DFT results

Within PBEsol+DMFT, Ti₄MoWNi₂ (#123) is found to have an electronic specific-heat coefficient γ of 21.560 mJ/(mol K²). Within PBEsol+DMFT, TaRh₂B₄ (#71) is found to have an electronic specific-heat coefficient γ of 3.997 mJ/(mol K²).